DFT results

## Ta4GaC2As [P-6m2]
r²SCAN results
ΔE$_{hull}$: 38 meV per atom
cohesive energy (E$_{coh}$): 7.20 eV per atom
DOS at the Fermi level: 0.28 per eV per atom
band value of the electronic specific heat coefficient: 5.28 mJ/(mol K²)
density ρ: 13.04 g/cm3
DFT+SOC formation energy: -0.599 eV per atom

## K3VS4 [Pnma]
r²SCAN+rVV10 results
S$_{vib}$ at 50 K: 38.4 J/(mol K)
S$_{vib}$ at 100 K: 106.4 J/(mol K)
S$_{vib}$ at 200 K: 208.8 J/(mol K)
S$_{vib}$ at 298 K: 278.4 J/(mol K)
S$_{vib}$ at 600 K: 411.2 J/(mol K)
S$_{vib}$ at 1000 K: 511.2 J/(mol K)